DFT results

orthorhombic CaZrO3 [Pnma], La on Ca's site / r2SCAN with HSE06 band edges (remark: further charges may be stable) / unpaired electrons (charge +1) 0.00 / unpaired electrons (charge 0) 1
K2Pb(OH)6 [R-3], F on O's site / r2SCAN with HSE06 band edges / unpaired electrons (charge +1) 0.00 / unpaired electrons (charge 0) 1 / unpaired electrons (charge -1) 0.00
Ruddlesden–Popper Nd₂Ti₂O₅S₂, O_{S} / r2SCAN with HSE06 band edges / unpaired electrons (charge +1) 1 / unpaired electrons (charge 0) 0.00
Er2Ge2O7 [P41212], interstitial O / r2SCAN with HSE06 band edges (remark: further charges may be stable) / unpaired electrons (charge +2) 0.00 / unpaired electrons (charge +1) 1 / unpaired electrons (charge 0) 0.00 / unpaired electrons (charge -2) 0.00
phenacite-type Ge₃N₄, Si_{N}, site 6h at 0.33 0.3 0.25 / r2SCAN with HSE06 band edges / unpaired electrons (charge +2) 1 / unpaired electrons (charge +1) 0.00 / unpaired electrons (charge 0) 1 / unpaired electrons (charge -1) 0.00
ordered Hf₀.₂₅Ti₀.₇₅O₂ [P-1], Hfᵢ / r2SCAN with HSE06 band edges (remark: further charges may be stable) / unpaired electrons (charge +4) 0.00 / unpaired electrons (charge +3) 1 / unpaired electrons (charge +2) 0.00
CdSiP2 [I-42d], P vacancy / r2SCAN with HSE06 band edges (remark: further charges may be stable) / unpaired electrons (charge +3) 0.00 / unpaired electrons (charge +1) 0.00 / unpaired electrons (charge 0) 1 / unpaired electrons (charge -1) 0.00
Al₁₇O₂₁N₃ [P1], F_{O}, site 1a at 0.84 0.58 0.82 / r2SCAN with HSE06 band edges / unpaired electrons (charge +1) 0.00 / unpaired electrons (charge 0) 1 / unpaired electrons (charge -1) 0.00